Computed values

We ran r2SCAN+rVV10 on glassy Sb–Se (9 at.% Sb and 91 at.% Se) (remark: a learned potential made the glass) and found that its material density is 4.45 g/cm3.
When Rb2Hf9N12 [P31m, No. 157] is calculated with r²SCAN, the D_calc is 9.72 g/cm3, the atomisation energy per atom is 6.74 eV/atom and the Fermi-level density of states is 0.161 per eV per atom.
We ran r²SCAN on Zr3Co8Al [R3m, No. 160] and found that its D_calc is 7.93 g/cm3.
We ran r2SCAN+rVV10 on glassy In–Ge–Sb–Se (5 at.% In, 9 at.% Ge, 23 at.% Sb and 63 at.% Se) (remark: a learned potential made the glass) and found that its material density is 4.95 g/cm3.